formula; space group; case; functional; remark; result
Mo3RuCN; C2; -; DFT (PBEsol); -; volume 11.8 Å3/atom
Fr₂MnI₂Cl₄; I4/mmm, No. 139; (001)-plane biaxial strain: -1%; r²SCAN+rVV10; -; volume 32.4 Å3/atom
GeVTe₄; Cmc2₁, No. 36; -; r²SCAN+rVV10; -; "elastic stiffness constant C44 19.7 GPa; elastic stiffness constant C55 24.5 GPa; elastic stiffness constant C66 14.1 GPa"
FeRhNbO₆; P4₂nm, No. 102; -; r²SCAN+U; -; "Nb quadrupolar coupling constant C_Q (absolute value) 36.2 MHz; highest-frequency Nb NQR line 6.04 MHz"
RbTaH₂Cl₈; P1̄, No. 2; -; r²SCAN+rVV10; -; "EFG tensor eigenvalue V_zz for Rb -2.95 ×10²¹ V/m²; η_Q(Rb) 0.45; Rb quadrupolar coupling constant C_Q (absolute value) 9.53 MHz; highest-frequency Rb NQR line 4.93 MHz; EFG tensor eigenvalue V_zz for Ta -3.20 ×10²¹ V/m²; η_Q(Ta) 0.94"
TiRuAl₂; F4̄3m, No. 216; -; r2SCAN meta-GGA; -; "E_hull 67 meV/atom; E_coh 5.17 eV atom⁻¹; theoretical density 5.89 g/cm3"
Li2SnTeO6; Pnn2; holes; r²SCAN with spin–orbit coupling; -; "S (900 K, doping 1e+18 cm⁻³) 789 μV K⁻¹; S (900 K, doping 1e+19 cm⁻³) 591 μV K⁻¹; S (900 K, doping 1e+20 cm⁻³) 393 μV K⁻¹; S (900 K, doping 1e+21 cm⁻³) 198 μV K⁻¹"
MgPdZn2; I4/mmm; -; r²SCAN+rVV10; -; "theoretical density 7.44 g/cm3; decomposition energy (negative if stable) 18 meV/atom; E_coh 2.84 eV atom⁻¹; density of states at the Fermi energy 0.20 per eV per atom"
Co₂Pd₃Be₄; I4/mmm, No. 139; double counting: fixed, bands: r2scan, kelvin: 600; r²SCAN+DMFT at 600 K with a fixed double counting; -; magnetic-ion character at the poorer band edge in DMFT, set to 0 if gapless or if a wide band determines the gap 0.00 %
Ta4FeP; P4/mcc; +1.2% biaxial strain in the (001) plane; SevenNet-l3i5 (machine-learned potential); -; volume 15.9 Å3/atom
Li₂IrF₆; P4₂/mnm, No. 136; -; r2SCAN meta-GGA; -; enthalpy of formation -2.40 eV atom⁻¹
Sr₃C₃Te; P6̄m2, No. 187; -; HSE06 hybrid DFT; -; "theoretical direct gap E_g^dir 2.36 eV; theoretical band gap in the presence of spin-orbit coupling 1.59 eV; theoretical direct band gap with SOC 2.23 eV"
Sr3Ni2In3; C2/m; -; r2SCAN meta-GGA; -; "EFG tensor eigenvalue V_zz for Ni 2.89 ×10²¹ V/m²; η_Q(Ni) 0.17; Ni quadrupolar coupling constant C_Q (absolute value) 11.3 MHz; highest-frequency Ni NQR line 5.69 MHz"
Ag₅Sn₂; P1̄, No. 2; (010)-plane biaxial strain: +0.8%; DFT (PBEsol); -; "DOS within ~0.2 eV of E_F 0.320 states/eV per atom; E_strain 0.676 meV/atom; mean in-plane normal stress in the tension-positive convention 0.721 GPa"
CH₆MnN₁₀; P2₁/c, No. 14; -; r²SCAN with spin–orbit coupling; -; "magnetocrystalline anisotropy constant 0.0085 MJ/m³; E_MCA 0.010 meV per magnetic atom"
Zr4FeN2; Cmcm; -; r2SCAN meta-GGA; metallic, and in good metals electrons carry most of the heat; "ratio of bulk modulus to shear modulus 1.60; longitudinal wave velocity 6.74 km s⁻¹; shear sound velocity 3.93 km s⁻¹; average acoustic velocity 4.36 km s⁻¹; θ_Debye 525 K; glass limit of κ_lat 1.3 W/mK"